First-principles data

When Hf3Rh4Al8 (Fm-3m) is calculated with r2SCAN, the incompressibility is 165 GPa.
We ran r2SCAN on Mn2RhO6 (P4_2/mnm) and found that its incompressibility is 259 GPa.